First-principles data

Within r2SCAN, Ti₃Ir₄In (P4/mmm) is found to have an energy above hull of 38 meV/atom, a cohesive energy of 6.42 eV/atom, a states at Fermi level of 0.47 per eV per atom, an unenhanced Sommerfeld coefficient of 8.88 mJ/(mol K²), a density of 13.93 g/cm³ and a formation energy with spin-orbit coupling of -0.788 eV/atom.
Within r2SCAN, Sc₁₀Ge₃As₃ (P6̄2m) is found to have an energy above hull of 3 meV/atom, a cohesive energy of 4.86 eV/atom, a states at Fermi level of 0.63 per eV per atom, an unenhanced Sommerfeld coefficient of 23.8 mJ/(mol K²) and a density of 4.69 g/cm³.
Ba₃PdAu₃ (Imm2) was studied in r2SCAN, where its energy above hull equals 12 meV/atom, its cohesive energy equals 3.68 eV/atom, its states at Fermi level equals 0.50 per eV per atom, its unenhanced Sommerfeld coefficient equals 8.19 mJ/(mol K²), its density equals 8.50 g/cm³ and its formation energy with spin-orbit coupling equals -0.743 eV/atom.
Co₃NiPt₁₂ (P4/mmm) was studied in r2SCAN, where its energy above hull equals 3 meV/atom, its cohesive energy equals 5.56 eV/atom, its states at Fermi level equals 0.98 per eV per atom, its unenhanced Sommerfeld coefficient equals 36.8 mJ/(mol K²), its density equals 18.52 g/cm³ and its formation energy with spin-orbit coupling equals -0.108 eV/atom.
Ba₂Pd₃AuGa₄ (P4̄m2) was studied in r2SCAN, where its energy above hull equals 56 meV/atom, its cohesive energy equals 3.78 eV/atom, its states at Fermi level equals 0.52 per eV per atom, its unenhanced Sommerfeld coefficient equals 12.1 mJ/(mol K²), its density equals 8.20 g/cm³ and its formation energy with spin-orbit coupling equals -0.671 eV/atom.
LaNiSb (P6₃mc) was studied in r2SCAN, where its energy above hull equals 54 meV/atom, its cohesive energy equals 4.68 eV/atom, its states at Fermi level equals 0.33 per eV per atom, its unenhanced Sommerfeld coefficient equals 2.34 mJ/(mol K²), its density equals 7.42 g/cm³ and its formation energy with spin-orbit coupling equals -0.969 eV/atom.
Ho₂Pd₂In (P4/mbm) was studied in r2SCAN, where its energy above hull equals 0.0 meV/atom, its states at Fermi level equals 0.49 per eV per atom, its unenhanced Sommerfeld coefficient equals 5.75 mJ/(mol K²) and its density equals 10.18 g/cm³.
Within r2SCAN, HfWCr (Imma) is found to have an energy above hull of 63 meV/atom, a cohesive energy of 5.96 eV/atom, a states at Fermi level of 0.40 per eV per atom, an unenhanced Sommerfeld coefficient of 2.82 mJ/(mol K²), a density of 13.84 g/cm³ and a formation energy with spin-orbit coupling of -0.017 eV/atom.